DFT results

r2SCAN run on BaCuCrTe₃ [P2₁/m], neutral Teᵢ, 24-atom simulation cell finished: maximum atomic displacement in the host lattice = 0.572 angstrom
r2SCAN run on CaMgIn [I4/mmm], neutral Hᵢ, 30-atom simulation cell finished: maximum atomic displacement in the host lattice = 0.092 angstrom
r2SCAN run on In3Ga2AlSb6 [P2], neutral O interstitial, 24-atom cell finished: maximum atomic displacement in the host lattice = 0.593 angstrom
r2SCAN run on CaAg₂GeF₈ [Cmmm], neutral Geᵢ, 24-atom simulation cell finished: maximum atomic displacement in the host lattice = 1.693 angstrom